DFT results

Q: What does r2SCAN meta-GGA give for amorphous Fe46Co35Hf10Zr9 (remark: a learned potential made the glass; some cells are partly ordered)?
A: The constant-volume specific heat (harmonic approximation, 100 K) is 0.204 kJ/(kg K), the constant-volume specific heat (harmonic approximation, 150 K) is 0.265 kJ/(kg K), the constant-volume specific heat (harmonic approximation, 200 K) is 0.295 kJ/(kg K), the constant-volume specific heat (harmonic approximation, 250 K) is 0.311 kJ/(kg K), the constant-volume specific heat (harmonic approximation, 300 K) is 0.320 kJ/(kg K) and the constant-volume specific heat (harmonic approximation, 400 K) is 0.330 kJ/(kg K).